{"formula": "Mg3Sn5", "sg": "P4/mmm", "xc": "r²SCAN", "mean Mg Bader volume [Å³]": 7.9, "mean Sn Bader volume [Å³]": 34.4}
{"formula": "In2Ga3N3As2", "sg": "Cm", "case": "(010) slab, 7.2 Å thick layer", "xc": "HSE06", "CBM depth below vacuum [eV]": 3.96}
{"formula": "TiMo2Pt", "sg": "Ama2", "xc": "optB88-vdW", "density of states within about 0.2 eV of the Fermi energy [states/eV per atom]": 1.022}
{"formula": "LaPt2 (111) [Fd-3m] on top of BaNiO3 (10-10) [P63/mmc]", "xc": "r2SCAN+rVV10", "smallest cross-interface atomic separation [angstrom]": 2.20, "dipole-induced potential shift at the interface [eV]": 0.58}
{"formula": "MgMoN2 (0001) [P63/mmc] on top of MgF2 (110) [P42/mnm]", "xc": "r2SCAN+rVV10", "interfacial work of separation [J/m2]": 0.791, "smallest cross-interface atomic separation [angstrom]": 1.94, "dipole-induced potential shift at the interface [eV]": -0.0757}
{"formula": "ScAgSn", "sg": "F-43m", "case": "gap: HSE06, wavelength: 365, period: 100, width: 30, height: 150", "xc": "Meep, on r2SCAN", "extinction ratio of the wire grid at 365 nm [dB]": 31.3, "transmission of the wire grid at 365 nm [%]": 65}
{"formula": "CaMgAu", "sg": "P4/nmm", "xc": "r²SCAN", "nearest-neighbour Mg–Au distance [angstrom]": 2.79, "nearest-neighbour Ca–Au distance [angstrom]": 3.16}
{"formula": "Ni2TiSn", "sg": "Fm-3m", "case": "(111) slab, terminated by half a plane of Sn, with Ni beneath", "xc": "r²SCAN", "specific surface energy [J/m2]": 1.79}
{"formula": "Ba4P2S", "sg": "Cmce", "xc": "r2SCAN+D3(BJ)-ATM", "volume [Å^3/atom]": 38.0}
{"formula": "AgCuVO4", "sg": "Pnma", "xc": "r2SCAN+U", "nearest-neighbour V–O distance [angstrom]": 1.68, "nearest-neighbour Cu–O distance [angstrom]": 1.93, "nearest-neighbour Ag–O distance [angstrom]": 2.29}
{"formula": "Fe2ZrGe", "sg": "Fm-3m", "xc": "r2SCAN + spin-orbit coupling", "iron orbital moment m_orb for S ∥ c [Bohr magnetons]": 0.054}
{"formula": "MgPd9Zn2", "sg": "P4/mmm", "xc": "r²SCAN", "Im ε_inter at ħω = 0.5 eV": 108, "Im ε_inter at ħω = 0.75 eV": 52, "Im ε_inter at ħω = 1 eV": 23, "Im ε_inter at ħω = 1.25 eV": 17, "Im ε_inter at ħω = 1.5 eV": 17, "Im ε_inter at ħω = 2 eV": 17}
{"formula": "La3In2Al", "sg": "P-3m1", "xc": "r²SCAN", "5d-projected local density of states at the Fermi level per eV per lanthanum atom": 0.44, "4f-projected local density of states at the Fermi level per eV per lanthanum atom": 0.050, "5s-projected local density of states at the Fermi level per eV per indium atom": 0.033, "5p-projected local density of states at the Fermi level per eV per indium atom": 0.15, "3p-projected local density of states at the Fermi level per eV per aluminum atom": 0.18}
{"formula": "Li2Sc2SiS6", "sg": "Cc", "xc": "RS-DDH", "calculated bandgap energy [eV]": 4.20}
{"formula": "LaCo2", "sg": "P6/mmm", "xc": "r²SCAN", "magnetic moment [Bohr magnetons per atom]": 0.00}
{"formula": "KPb2Cl5 (potassium lead chloride)", "sg": "P21/c", "xc": "r2SCAN0", "remark": "it relaxed far from the starting structure", "calculated bandgap energy [eV]": 5.62, "measured": "band gap 4.79 eV (monoclinic)"}
{"formula": "CsNaHgSe2", "sg": "Cmme", "xc": "r2SCAN+rVV10", "E_f [eV/atom]": -1.00}
{"formula": "MgZrZn17", "sg": "R3m", "xc": "r²SCAN", "real part of the dielectric function at 633 nm": -0.83, "optical dielectric constant (imaginary part, 633 nm)": 36}
{"formula": "Na2CdSnSeS3", "sg": "P1", "xc": "LDA", "remark": "doubtful: it includes the strain energy of another functional's geometry", "E_f [eV/atom]": -0.80}
{"formula": "Zn2SnSiP4", "sg": "I-4", "case": "Al on Sn's site, in the growth that favours it most", "xc": "r2SCAN with HSE06 band edges", "charge-state +1 formation energy (EF at the VB maximum) [eV]": 1.25, "charge-state 0 formation energy (EF at the VB maximum) [eV]": 0.87, "charge-state -1 formation energy (EF at the VB maximum) [eV]": 0.91}
{"formula": "PbMnCl4", "sg": "I41/amd", "xc": "HSE06", "calculated direct gap Eg^dir [eV]": 4.61, "calculated band gap with SOC [eV]": 3.90}
{"formula": "Ba3NiON2", "sg": "P4/mmm", "xc": "r²SCAN", "volume [Å^3/atom]": 21.4}
{"formula": "BaAg2GeSe3S", "sg": "Cm", "case": "biaxially strained by +1.5% in the (010) plane", "xc": "PET-MAD-S 1.6 (machine-learned potential)", "E_strain [meV atom⁻¹]": 2.357, "average in-plane stress (σxx + σyy)/2 (tensile > 0) [GPa]": 0.950}
{"formula": "Lu7Y8MnO16(O2)8", "sg": "P1", "xc": "r²SCAN", "remark": "the magnetic order is undecided", "highest magnetic moment on any atom [Bohr magnetons]": 3.26, "saturation magnetization [T]": 0.08, "energy advantage of parallel spin alignment over the best alternative arrangement [meV per magnetic atom]": 0.0}